Simulation summary

## Bi2Al4O9 (space group No. 55), inner-shell 1s electrons of O atoms, reference: IrO2, in space group 136
DFT (r2SCAN) results
VBM-referenced binding energy (BE): 528.56 eV
ΔBE: -1.44 eV
initial-state component of the XPS chemical shift: -3.46 eV
final-state contribution to the CLS: 2.02 eV

## Sr5Nb4O15 (space group No. 165), inner-shell 3d5/2 electrons of Nb atoms
hybrid DFT (HSE06) results
VBM-referenced binding energy (BE): 202.79 eV

## Ca3IrO6 (space group R-3), Ca 2p3/2 core level
hybrid DFT (HSE06) results
VBM-referenced binding energy (BE): 342.42 eV

## ordered In0.75Al0.25N (space group No. 8), inner-shell 1s electrons of N atoms
hybrid DFT (HSE06) results
VBM-referenced binding energy (BE): 394.38 eV

## K6CoSe4 (space group No. 186), inner-shell 2p3/2 electrons of K atoms
hybrid DFT (HSE06) results
VBM-referenced binding energy (BE): 291.34 eV

## wurtzite CdS, inner-shell 3d5/2 electrons of Cd atoms
hybrid DFT (HSE06) results
VBM-referenced binding energy (BE): 401.38 eV

## VP2O7 (space group No. 4), inner-shell 1s electrons of O atoms, reference: IrO2, in space group 136
DFT (r2SCAN) results
VBM-referenced binding energy (BE): 530.46 eV
ΔBE: 0.46 eV
initial-state component of the XPS chemical shift: -1.74 eV
final-state contribution to the CLS: 2.20 eV

## mullite-type Bi2Fe4O9, inner-shell 1s electrons of O atoms
hybrid DFT (HSE06) results
VBM-referenced binding energy (BE): 526.80 eV

## ordered Ba0.2Sr0.8O (space group No. 12), inner-shell 3d5/2 electrons of Sr atoms
hybrid DFT (HSE06) results
VBM-referenced binding energy (BE): 129.39 eV

## K2TiO3 (space group No. 63), inner-shell 2p electrons of K atoms, reference: potassium, in space group 229
DFT (r2SCAN) results
VBM-referenced binding energy (BE): 291.67 eV
ΔBE: -2.93 eV
initial-state component of the XPS chemical shift: -4.21 eV
final-state contribution to the CLS: 1.29 eV

## Y3ScO6 (space group No. 148), inner-shell 3d electrons of Y atoms, reference: yttrium, in space group 194
DFT (r2SCAN) results
VBM-referenced binding energy (BE): 154.51 eV
ΔBE: -1.29 eV
initial-state component of the XPS chemical shift: -3.71 eV
final-state contribution to the CLS: 2.43 eV

## RbFe2Te3 (space group No. 63), inner-shell 3d electrons of Rb atoms, reference: rubidium, in space group 229
DFT (r2SCAN) results
VBM-referenced binding energy (BE): 110.46 eV
ΔBE: -1.54 eV
initial-state component of the XPS chemical shift: -2.24 eV
final-state contribution to the CLS: 0.70 eV

## HP-clinoenstatite MgSiO3, inner-shell 2p electrons of Mg atoms, reference: magnesium, in space group 194
DFT (r2SCAN) results
VBM-referenced binding energy (BE): 48.27 eV
ΔBE: -1.23 eV
initial-state component of the XPS chemical shift: -3.86 eV
final-state contribution to the CLS: 2.63 eV

## Mg2GeO4 (space group No. 62), inner-shell 2p3/2 electrons of Mg atoms
hybrid DFT (HSE06) results
VBM-referenced binding energy (BE): 46.74 eV

## Sr3Ga4O9 (space group No. 2), inner-shell 1s electrons of O atoms, reference: IrO2, in space group 136
DFT (r2SCAN) results
VBM-referenced binding energy (BE): 528.23 eV
ΔBE: -1.77 eV
initial-state component of the XPS chemical shift: -3.73 eV
final-state contribution to the CLS: 1.96 eV

## NiAl2O4 (space group No. 74), inner-shell 2p3/2 electrons of Al atoms
r2SCAN+U results
VBM-referenced binding energy (BE): 74.09 eV

## rocksaline MgMoN2, inner-shell 1s electrons of N atoms
hybrid DFT (HSE06) results
VBM-referenced binding energy (BE): 396.52 eV

## Ba3P4 (space group Fdd2), P 2p3/2 core level
hybrid DFT (HSE06) results
VBM-referenced binding energy (BE): 128.07 eV

## AsPO4 (space group No. 62), inner-shell 2p3/2 electrons of P atoms
hybrid DFT (HSE06) results
VBM-referenced binding energy (BE): 130.38 eV

## SrTa4O11 (space group P6322), Ta 4f7/2 core level
hybrid DFT (HSE06) results
VBM-referenced binding energy (BE): 22.70 eV

## Ba4HfO6 (space group No. 167), inner-shell 4f7/2 electrons of Hf atoms
hybrid DFT (HSE06) results
VBM-referenced binding energy (BE): 13.20 eV

## BaCu2Si2O7 (space group No. 62), inner-shell 2p3/2 electrons of Si atoms
hybrid DFT (HSE06) results
VBM-referenced binding energy (BE): 98.79 eV

## Ba3V4O13 (space group No. 15), inner-shell 2p electrons of V atoms, reference: vanadium, in space group 229
DFT (r2SCAN) results
VBM-referenced binding energy (BE): 514.35 eV
ΔBE: 2.25 eV
initial-state component of the XPS chemical shift: -0.07 eV
final-state contribution to the CLS: 2.33 eV

## nine-layer rhombohedral BaRuO3, inner-shell 3d electrons of Ba atoms, reference: barium, in space group 229
DFT (r2SCAN) results
VBM-referenced binding energy (BE): 779.46 eV
ΔBE: -1.04 eV
initial-state component of the XPS chemical shift: -2.50 eV
final-state contribution to the CLS: 1.46 eV